DFT results

Al(SeH)Se (space group Pma2) | r2SCAN+rVV10 | average Bader volume of Al: 6.3 Å^3 | average Bader volume of H: 6.2 Å^3 | average Bader volume of Se: 36.9 Å^3
Mg$_4$Ag$_2$Zn$_3$ (space group P$\bar{3}$m1) | r2SCAN | average Bader volume of Mg: 6.3 Å^3 | average Bader volume of Ag: 29.9 Å^3 | average Bader volume of Zn: 23.7 Å^3
HfZrTiAg (space group P4mm) | r2SCAN | average Bader volume of Hf: 21.0 Å^3 | average Bader volume of Zr: 20.6 Å^3 | average Bader volume of Ti: 14.9 Å^3 | average Bader volume of Ag: 22.8 Å^3
Zr2ZnC (space group R-3m) | r2SCAN | average Bader volume of Zr: 14.3 Å^3 | average Bader volume of Zn: 23.6 Å^3 | average Bader volume of C: 14.5 Å^3
NiPt4Al (space group Cmmm) | r2SCAN | average Bader volume of Ni: 10.1 Å^3 | average Bader volume of Pt: 17.6 Å^3 | average Bader volume of Al: 4.5 Å^3
Ti$_5$PdIn$_4$ (space group P4/mmm) | r2SCAN | average Bader volume of Ti: 13.2 Å^3 | average Bader volume of Pd: 21.5 Å^3 | average Bader volume of In: 24.0 Å^3
Rh2Zn (space group Cm) | r2SCAN | average Bader volume of Rh: 15.0 Å^3 | average Bader volume of Zn: 11.0 Å^3
MnFeGe (space group Pnma) | r2SCAN | average Bader volume of Mn: 11.2 Å^3 | average Bader volume of Fe: 11.9 Å^3 | average Bader volume of Ge: 15.7 Å^3